First-principles data

compound  symmetry  case  theory  remark  result  experiment
triclinic CoV3(PO4)4  P1, triclinic  -  r²SCAN+U shifted to the HSE06 gap  -  refractive index n for 589 nm light polarised at 9° to the c axis 1.26; index of refraction at 5° to the b-axis for a wavelength of 589 nm 1.79; refractive index at 589 nm nearly normal to the bc plane 1.95  -
rhombohedral rubidium tantalum niobium oxide (Rb2TaNbO6)  R3m, rhombohedral  -  TASK  -  electron band mass 0.67 mₑ  -
Y2Pt2In  P4/mbm  -  r2SCAN  -  Fermi-level density of states g(E_F) in the presence of SOC 0.64 per eV per atom  -
triclinic calcium titanium selenide (Ca2TiSe4)  P1, triclinic  -  r2SCAN  -  crystal density 4.09 g/cm3; energy relative to competing phases 81 meV per atom; cohesive energy 4.51 eV atom⁻¹; electronic DOS g(E_F) 0.19 per eV per atom  -
rhombohedral TaSi3CGe3  R3m, rhombohedral  -  PBEsol  without LO-TO splitting  highest optical phonon frequency at Γ 625 cm-1  -
tetragonal AgInGeSe4  I-4, tetragonal  at 600 K  r²SCAN+rVV10  -  lattice thermal conductivity 1.1 W m-1 K-1; phonon thermal conductivity of the isotopically pure crystal 1.1 W m-1 K-1; lattice thermal conductivity of a polycrystal with 100 nm grains 0.76 W m-1 K-1; lattice component of thermal diffusivity 0.68 mm²/s; isochoric volumetric heat capacity 1.58 MJ/(m³ K); heat-capacity-weighted anharmonic linewidth (% of frequency) 4.9  -
triclinic C14H17N3S  P-1, triclinic  -  r²SCAN+rVV10  -  splitting of the top two valence bands 0.01 eV  -
orthorhombic intermetallic LaCo2Ga2  Fmmm, orthorhombic  -  r2SCAN  -  lanthanum electric field gradient (V_zz) 6.12 ×10²¹ V/m²; η of the EFG at La 0.79; magnitude of e²qQ/h at the La site 30.5 MHz; highest pure quadrupole resonance frequency of lanthanum 6.10 MHz; cobalt electric field gradient (V_zz) 3.45 ×10²¹ V/m²; η of the EFG at Co 0.50  -
tetragonal intermetallic MgCoPd6  P4/mmm, tetragonal  -  r2SCAN  -  Co local moment 2.31 Bohr magnetons  -
monoclinic intermetallic MnAl2  C2/c, monoclinic  -  r2SCAN  -  Mn 3d projected DOS at the Fermi level (states/eV per Mn atom) 0.50; Al 3p projected DOS at the Fermi level (states/eV per Al atom) 0.18  -
(1 0 0) monoclinic MgGa2TeO6 surface  C2/c, monoclinic  terminated by Ga over O  r2SCAN  -  surface relaxation Δz of the outer Ga atoms (relative to the slab center, outward positive) -0.07 Å  -
cubic cesium copper americium bromide (Cs2CuAmBr6)  Fm-3m, cubic  -  r²SCAN+rVV10  -  interband imaginary permittivity ε″ at 0.5 eV 5.0; interband imaginary permittivity ε″ at 0.75 eV 3.5; interband imaginary permittivity ε″ at 1 eV 0.32; interband imaginary permittivity ε″ at 1.25 eV 0.13; interband imaginary permittivity ε″ at 1.5 eV 0.12; interband imaginary permittivity ε″ at 2 eV 0.08  -
monoclinic GeVMoO6  Pc, monoclinic  -  r²SCAN+U  -  germanium electric field gradient (V_zz) 2.90 ×10²¹ V/m²; η of the EFG at Ge 0.41; magnitude of e²qQ/h at the Ge site 13.7 MHz; highest pure quadrupole resonance frequency of germanium 2.26 MHz; vanadium electric field gradient (V_zz) 7.84 ×10²¹ V/m²; η of the EFG at V 0.22  -
wurtzite zinc(II) oxide  P6_3mc, hexagonal  nitrogen–hydrogen complex (N_O–H_i)  HSE06  N_O–H_i(+4) may not be converged  (4+/+) CTL above the VBM 0.02 eV; (4+/+) CTL below the CBM 2.51 eV  -
hexagonal niobium(IV) oxide (NbO2)  P-6m2, hexagonal  -  r²SCAN+D3(BJ)  -  heat of formation -2.46 eV atom⁻¹  NbO2 (I41/a): formation enthalpy = -790 kJ/mol
trigonal BeZnSnAs2Po  P3m1, trigonal  -  r²SCAN+rVV10  -  total magnetic moment per atom 0.00 μB/atom  -